Formula & Symmetry & Method & Remark & Result \\
\hline
BiTeCl on GaS & - & r2SCAN+rVV10 & - & interfacial binding energy (E$_b$) 10.4 meV/Å^2; interlayer spacing 3.35 Å; interface dipole Δ 0.00953 eV \\
Y$_2$Co$_6$Al$_3$B & P-6m2 & optB88-vdW & doubtful & magnetization M 0.00 μ_B/atom \\
monoclinic Rb$_2$KScF$_6$ & - & DFT-r2SCAN & - & G-modulus 13.9 GPa; E-modulus 37.3 GPa; Poisson coefficient 0.34; density 3.36 g/cm³; modulus of hydrostatic compression 38.3 GPa; universal elastic anisotropy index 0.74 \\
Ti2O3 & Cc & r2SCAN+U & - & signed distance to the hull of all other phases (positive above) 65 meV atom⁻¹ \\